Simulation summary

With r2SCAN, we obtain for Co2ZnC (R3m) a permittivity at 633 nm (ε1) of 6.3 and a permittivity at 633 nm (ε2) of 16.
Calculations on La6ScAg5 (Cmmm, No. 65) with r2SCAN yield a permittivity at 633 nm (ε1) of -5.2 and a permittivity at 633 nm (ε2) of 14.
Calculations on fcc Sn with r2SCAN yield a permittivity at 633 nm (ε1) of -35 and a permittivity at 633 nm (ε2) of 46.
Calculations on Ta3PdN (Cmcm, No. 63) with r2SCAN yield a permittivity at 633 nm (ε1) of 3.3 and a permittivity at 633 nm (ε2) of 25.
Calculations on Ta2V3Mn (R-3m, No. 166) with r2SCAN yield a permittivity at 633 nm (ε1) of 6.6 and a permittivity at 633 nm (ε2) of 44.
Calculations on La3Y2Au3 (Immm, No. 71) with r2SCAN yield a permittivity at 633 nm (ε1) of -3.0 and a permittivity at 633 nm (ε2) of 17.
Calculations on Sc5ZrRu6 (Immm) with r2SCAN yield a permittivity at 633 nm (ε1) of 6.8 and a permittivity at 633 nm (ε2) of 11.
With r2SCAN, we obtain for ZrPd2Ag (Pmmn, No. 59) a permittivity at 633 nm (ε1) of 10 and a permittivity at 633 nm (ε2) of 17.